With AMSET (r2SCAN's bands fitted to HSE06's, with spin-orbit coupling), we obtain for ZnBe4Se5 (space group I-4m2) (temperature: 300, bands: hse06, carriers: holes, doping: 19) an AMSET-calculated hole mobility μ_h at 300 K of 79 cm²/(V s), a hole drift mobility along the second-best axis at T = 300 K from AMSET of 87 cm²/(V s), a polar optical phonon (POP) fraction of intrinsic hole scattering at 300 K of 87 %, an inverse hole lifetime due to polar phonons in the impurity-free crystal at 300 K of 29.7 per ps, an AMSET-calculated mobility at 300 K for a hole concentration of 10¹⁹ cm⁻³ of 47 cm²/(V s) and a σ (p = 10¹⁹ cm⁻³, 300 K, AMSET) of 75 S/cm.